Simulation summary

At the DFT (r2SCAN) level, CaRh4Zn8 (I4/mmm) shows an unscreened free-electron (Drude) plasma energy of 5.48 eV, a smallest eigenvalue of the unscreened plasma frequency tensor of 3.94 eV, an energy of the lowest plasmon mode of 13.22 eV, a plasmonic FOM (−Re ε/Im ε) at 633 nm of 0.32, a fraction of incident sunlight absorbed by an opaque specimen of 37 % and a T_lum (film thickness 10 nm) of 39 %.
According to DFT (r2SCAN), Y3Mg3IrPtCu (P-6) has an unscreened free-electron (Drude) plasma energy of 3.43 eV, a smallest eigenvalue of the unscreened plasma frequency tensor of 2.71 eV, an energy of the lowest plasmon mode of 12.33 eV, a plasmonic FOM (−Re ε/Im ε) at 633 nm of 0.34, a fraction of incident sunlight absorbed by an opaque specimen of 36 % and a T_lum (film thickness 10 nm) of 27 %.
According to DFT (r2SCAN), TaNi4Al5 (P4/mmm) has an unscreened free-electron (Drude) plasma energy of 4.84 eV, a smallest eigenvalue of the unscreened plasma frequency tensor of 4.03 eV, an energy of the lowest plasmon mode of 18.95 eV, a plasmonic FOM (−Re ε/Im ε) at 633 nm of 0.22, a fraction of incident sunlight absorbed by an opaque specimen of 40 % and a T_lum (film thickness 10 nm) of 29 %.
At the DFT (r2SCAN) level, CaZnPb (P6_3mc) shows an unscreened free-electron (Drude) plasma energy of 1.62 eV, a smallest eigenvalue of the unscreened plasma frequency tensor of 1.18 eV, an energy of the lowest plasmon mode of 11.59 eV, an interband absorption onset energy of 0.47 eV, a fraction of incident sunlight absorbed by an opaque specimen of 43 % and a T_lum (film thickness 10 nm) of 8 %.
According to DFT (r2SCAN), Sr2Pd2Sn3 (C2/m) has an unscreened free-electron (Drude) plasma energy of 3.86 eV, a smallest eigenvalue of the unscreened plasma frequency tensor of 3.67 eV, an energy of the lowest plasmon mode of 11.90 eV, a plasmonic FOM (−Re ε/Im ε) at 633 nm of 0.12, a fraction of incident sunlight absorbed by an opaque specimen of 43 % and a T_lum (film thickness 10 nm) of 28 %.
According to DFT (r2SCAN), Ca2LaNi4Ga2 (C2/m) has an unscreened free-electron (Drude) plasma energy of 3.56 eV, a smallest eigenvalue of the unscreened plasma frequency tensor of 2.61 eV, an energy of the lowest plasmon mode of 12.13 eV, a plasmonic FOM (−Re ε/Im ε) at 633 nm of 0.25, a fraction of incident sunlight absorbed by an opaque specimen of 40 % and a T_lum (film thickness 10 nm) of 29 %.
At the DFT (r2SCAN) level, Sc3Ru2Cu (Cmmm) shows an unscreened free-electron (Drude) plasma energy of 4.37 eV, a smallest eigenvalue of the unscreened plasma frequency tensor of 4.03 eV, an energy of the lowest plasmon mode of 12.04 eV, a fraction of incident sunlight absorbed by an opaque specimen of 42 %, a T_lum (film thickness 10 nm) of 31 % and a hyperbolic bandwidth of 0.00 eV.
According to DFT (r2SCAN), Ta3AsTe3 (P6_3/m) has an unscreened free-electron (Drude) plasma energy of 1.77 eV, a smallest eigenvalue of the unscreened plasma frequency tensor of 1.47 eV, an energy of the lowest plasmon mode of 19.43 eV, a fraction of incident sunlight absorbed by an opaque specimen of 56 %, a T_lum (film thickness 10 nm) of 39 % and a hyperbolic bandwidth of 0.00 eV.
According to DFT (r2SCAN), V2MoAu (P4/nmm) has an unscreened free-electron (Drude) plasma energy of 3.29 eV, an energy of the lowest plasmon mode of 11.17 eV, a plasmonic FOM (−Re ε/Im ε) at 633 nm of 0.24, a fraction of incident sunlight absorbed by an opaque specimen of 35 %, a T_lum (film thickness 10 nm) of 14 % and a hyperbolic bandwidth of 0.00 eV.
According to DFT (r2SCAN), Mg3Ga8Al3 (Immm) has an unscreened free-electron (Drude) plasma energy of 6.78 eV, a smallest eigenvalue of the unscreened plasma frequency tensor of 6.34 eV, an energy of the lowest plasmon mode of 14.01 eV, a plasmonic FOM (−Re ε/Im ε) at 633 nm of 0.74, a fraction of incident sunlight absorbed by an opaque specimen of 21 % and a T_lum (film thickness 10 nm) of 9 %.
At the DFT (r2SCAN) level, Nb4C3S (P6_3/mmc) shows an unscreened free-electron (Drude) plasma energy of 4.49 eV, a smallest eigenvalue of the unscreened plasma frequency tensor of 3.02 eV, an energy of the lowest plasmon mode of 23.14 eV, a plasmonic FOM (−Re ε/Im ε) at 633 nm of 0.28, a fraction of incident sunlight absorbed by an opaque specimen of 37 % and a T_lum (film thickness 10 nm) of 18 %.
According to DFT (r2SCAN), Cu9ZnAl2 (P4/mmm) has an unscreened free-electron (Drude) plasma energy of 8.39 eV, a smallest eigenvalue of the unscreened plasma frequency tensor of 8.19 eV, an energy of the lowest plasmon mode of 13.05 eV, a plasmonic FOM (−Re ε/Im ε) at 633 nm of 4.4, a fraction of incident sunlight absorbed by an opaque specimen of 20 % and a T_lum (film thickness 10 nm) of 55 %.
At the r2SCAN+rVV10 level, Ag2AuGeTe4 (I-42m) shows an unscreened free-electron (Drude) plasma energy of 2.86 eV, a smallest eigenvalue of the unscreened plasma frequency tensor of 2.75 eV, an energy of the lowest plasmon mode of 13.57 eV, a fraction of incident sunlight absorbed by an opaque specimen of 66 %, a T_lum (film thickness 10 nm) of 62 % and a hyperbolic bandwidth of 0.00 eV.
At the DFT (r2SCAN) level, CrMnRhGe (F-43m) shows an unscreened free-electron (Drude) plasma energy of 3.24 eV, an energy of the lowest plasmon mode of 18.91 eV, a fraction of incident sunlight absorbed by an opaque specimen of 54 %, a T_lum (film thickness 10 nm) of 25 % and a mean imaginary dielectric constant ε₂ due to interband transitions at wavelengths of 800 to 2500 nm of 16.
At the DFT (r2SCAN) level, Ti6SnBi2 (P-62m) shows an unscreened free-electron (Drude) plasma energy of 1.36 eV, a smallest eigenvalue of the unscreened plasma frequency tensor of 1.27 eV, an energy of the lowest plasmon mode of 16.54 eV, a fraction of incident sunlight absorbed by an opaque specimen of 45 %, a T_lum (film thickness 10 nm) of 31 % and a hyperbolic bandwidth of 0.00 eV.
At the DFT (r2SCAN) level, La2Ir3CuGa4 (P-4m2) shows an unscreened free-electron (Drude) plasma energy of 4.09 eV, a smallest eigenvalue of the unscreened plasma frequency tensor of 2.60 eV, an energy of the lowest plasmon mode of 13.99 eV, a plasmonic FOM (−Re ε/Im ε) at 633 nm of 0.01, a fraction of incident sunlight absorbed by an opaque specimen of 39 % and a T_lum (film thickness 10 nm) of 24 %.
According to DFT (r2SCAN), FeCoNiZn (F-43m) has an unscreened free-electron (Drude) plasma energy of 6.49 eV, an energy of the lowest plasmon mode of 6.86 eV, a fraction of incident sunlight absorbed by an opaque specimen of 37 %, a T_lum (film thickness 10 nm) of 16 % and a mean imaginary dielectric constant ε₂ due to interband transitions at wavelengths of 800 to 2500 nm of 11.
According to DFT (r2SCAN), CaTiPt2Ga2 (P-3m1) has an unscreened free-electron (Drude) plasma energy of 4.45 eV, a smallest eigenvalue of the unscreened plasma frequency tensor of 3.82 eV, an energy of the lowest plasmon mode of 13.64 eV, a fraction of incident sunlight absorbed by an opaque specimen of 46 %, a T_lum (film thickness 10 nm) of 26 % and a hyperbolic bandwidth of 0.00 eV.
According to DFT (r2SCAN), Ba2Ag3AuZn4 (P-4m2) has an unscreened free-electron (Drude) plasma energy of 4.44 eV, a smallest eigenvalue of the unscreened plasma frequency tensor of 3.75 eV, an energy of the lowest plasmon mode of 7.82 eV, a plasmonic FOM (−Re ε/Im ε) at 633 nm of 0.56, a fraction of incident sunlight absorbed by an opaque specimen of 30 % and a T_lum (film thickness 10 nm) of 27 %.
According to r2SCAN+rVV10, Ba3SbO (Pm-3m) has an unscreened free-electron (Drude) plasma energy of 3.49 eV, an energy of the lowest plasmon mode of 1.58 eV, an energy width of the transparent range above the plasmon of 0.00 eV, a fraction of incident sunlight absorbed by an opaque specimen of 61 %, a T_lum (film thickness 10 nm) of 74 % and a mean imaginary dielectric constant ε₂ due to interband transitions at wavelengths of 800 to 2500 nm of 7.2.
According to DFT (r2SCAN), ordered CaPd2Sb1.5As0.5 (P-4m2) has an unscreened free-electron (Drude) plasma energy of 4.15 eV, a smallest eigenvalue of the unscreened plasma frequency tensor of 3.37 eV, an energy of the lowest plasmon mode of 2.49 eV, an energy width of the transparent range above the plasmon of 0.00 eV, a plasmonic FOM (−Re ε/Im ε) at 633 nm of 0.99 and a fraction of incident sunlight absorbed by an opaque specimen of 38 %.
At the DFT (r2SCAN) level, Pt9GaSn2 (P4/mmm) shows an unscreened free-electron (Drude) plasma energy of 2.34 eV, a smallest eigenvalue of the unscreened plasma frequency tensor of 2.10 eV, an energy of the lowest plasmon mode of 22.64 eV, a fraction of incident sunlight absorbed by an opaque specimen of 41 %, a T_lum (film thickness 10 nm) of 10 % and a hyperbolic bandwidth of 0.00 eV.
At the DFT (r2SCAN) level, Y2Ag5Zn12 (R-3m) shows an unscreened free-electron (Drude) plasma energy of 4.51 eV, a smallest eigenvalue of the unscreened plasma frequency tensor of 4.30 eV, an energy of the lowest plasmon mode of 11.01 eV, a plasmonic FOM (−Re ε/Im ε) at 633 nm of 0.71, a fraction of incident sunlight absorbed by an opaque specimen of 30 % and a T_lum (film thickness 10 nm) of 31 %.
According to DFT (r2SCAN), ordered NiPtGe0.5Si0.5 (P4mm) has an unscreened free-electron (Drude) plasma energy of 3.63 eV, a smallest eigenvalue of the unscreened plasma frequency tensor of 3.26 eV, an energy of the lowest plasmon mode of 18.82 eV, a fraction of incident sunlight absorbed by an opaque specimen of 46 %, a T_lum (film thickness 10 nm) of 27 % and a hyperbolic bandwidth of 0.00 eV.
At the DFT (r2SCAN) level, Ta5Mo4Rh (P4/mmm) shows an unscreened free-electron (Drude) plasma energy of 4.97 eV, a smallest eigenvalue of the unscreened plasma frequency tensor of 4.08 eV, an energy of the lowest plasmon mode of 15.15 eV, a plasmonic FOM (−Re ε/Im ε) at 633 nm of 0.20, a fraction of incident sunlight absorbed by an opaque specimen of 35 % and a T_lum (film thickness 10 nm) of 20 %.
According to DFT (r2SCAN), Sc2C (P-3m1) has an unscreened free-electron (Drude) plasma energy of 1.70 eV, a smallest eigenvalue of the unscreened plasma frequency tensor of 1.37 eV, an energy of the lowest plasmon mode of 12.55 eV, a fraction of incident sunlight absorbed by an opaque specimen of 62 %, a T_lum (film thickness 10 nm) of 47 % and a hyperbolic bandwidth of 0.00 eV.
At the DFT (r2SCAN) level, Sr2Zn4Ge3Bi (P-4m2) shows an unscreened free-electron (Drude) plasma energy of 5.00 eV, a smallest eigenvalue of the unscreened plasma frequency tensor of 1.08 eV, an energy of the lowest plasmon mode of 12.86 eV, a fraction of incident sunlight absorbed by an opaque specimen of 43 %, a T_lum (film thickness 10 nm) of 19 % and a hyperbolic bandwidth of 0.79 eV.
At the DFT (r2SCAN) level, TiMnPt2Ga2 (P-3m1) shows an unscreened free-electron (Drude) plasma energy of 5.49 eV, a smallest eigenvalue of the unscreened plasma frequency tensor of 5.40 eV, an energy of the lowest plasmon mode of 15.16 eV, a plasmonic FOM (−Re ε/Im ε) at 633 nm of 0.12, a fraction of incident sunlight absorbed by an opaque specimen of 40 % and a T_lum (film thickness 10 nm) of 30 %.
At the DFT (r2SCAN) level, HfPd6Ga (P4/mmm) shows an unscreened free-electron (Drude) plasma energy of 3.78 eV, a smallest eigenvalue of the unscreened plasma frequency tensor of 3.70 eV, an energy of the lowest plasmon mode of 9.98 eV, a fraction of incident sunlight absorbed by an opaque specimen of 43 %, a T_lum (film thickness 10 nm) of 14 % and a hyperbolic bandwidth of 0.00 eV.
At the DFT (r2SCAN) level, ordered Sr0.75Ca0.25Mg2 (R3m) shows an unscreened free-electron (Drude) plasma energy of 4.24 eV, an energy of the lowest plasmon mode of 9.62 eV, a plasmonic FOM (−Re ε/Im ε) at 633 nm of 2.4, a fraction of incident sunlight absorbed by an opaque specimen of 23 %, a T_lum (film thickness 10 nm) of 53 % and a hyperbolic bandwidth of 0.00 eV.
At the DFT (r2SCAN) level, Y2NiSb (Amm2) shows an unscreened free-electron (Drude) plasma energy of 2.80 eV, a smallest eigenvalue of the unscreened plasma frequency tensor of 2.03 eV, an energy of the lowest plasmon mode of 14.17 eV, a fraction of incident sunlight absorbed by an opaque specimen of 53 %, a T_lum (film thickness 10 nm) of 30 % and a hyperbolic bandwidth of 0.00 eV.
According to DFT (r2SCAN), ordered Ba0.5Sr0.5RhN (P-4m2) has an unscreened free-electron (Drude) plasma energy of 4.94 eV, a smallest eigenvalue of the unscreened plasma frequency tensor of 1.39 eV, a plasmonic FOM (−Re ε/Im ε) at 633 nm of 0.08, a fraction of incident sunlight absorbed by an opaque specimen of 46 % and a hyperbolic bandwidth of 0.63 eV.